Computed values

| Formula | Space group | System | Theory | Result |
|---|---|---|---|---|
| Ba2Au2AsSb | P-6m2 | - | MACE-MPA-0 (machine-learned potential) | G_VRH 28.32 GPa; E_VRH 71.06 GPa; VRH Poisson's ratio 0.255; longitudinal wave speed c_L in a polycrystal 3.278 km s⁻¹; transverse wave speed c_T in a polycrystalline solid 1.880 km s⁻¹; elastic Debye temperature θ_D 200.3 K |
| Mg2RhHg2 | I4/mmm | - | r2SCAN | Fermi-level DOS projected onto Rh 4d orbitals (per eV per Rh atom) 0.43; Fermi-level DOS projected onto Hg 5d orbitals (per eV per Hg atom) 0.009 |
| BaPt4Ge2 | P4_2/mnm | (100) facet | r2SCAN+rVV10 | work function 2.5 eV |
| Co2NiPd6 | C2/m | - | r2SCAN | bare plasma frequency ω_pl 5.25 eV; v_F,rms 4.42 ×10⁵ m/s; figure of merit ρ_0λ 10.6 ×10⁻¹⁶ Ω m²; minimum plasma frequency 5.06 eV; ω_p,max 5.48 eV; resistivity × MFP along the best axis 10.0 ×10⁻¹⁶ Ω m² |